orthorhombic ZrPtGe(001) on SiC(110) [F-43m] was studied in r²SCAN+rVV10 with HSE06 band edges (remark: this method failed a lab check: a barrier's change between two metals on one substrate), where its electron barrier equals 0.63 eV and its hole barrier equals 1.60 eV.

Within r²SCAN+rVV10 with HSE06 band edges, pyrite-type PdSb2(110) on fluorite-type UN2(110) (remark: this method failed a lab check: a barrier's change between two metals on one substrate) is found to have an electron barrier of 0.184 eV and a hole barrier of 1.16 eV.

Si→B substitution at the CoSi2(001)/Si(001) interface (0.5 ML Co model) (1.69×10¹⁴ cm⁻²) was studied in HSE06 hybrid DFT (remark: another sort of site lies lower; the Fermi level reaches a band edge; an idealized interface; the same calculation in r2SCAN failed its lab check), where its electron barrier equals 1.16 eV and its hole barrier equals 0.00 eV.

6H-SiC(0001) covered by CoAs was studied in r²SCAN with HSE06 band edges (remark: this method failed its lab check), where its electron barrier equals 1.29 eV and its hole barrier equals 1.62 eV.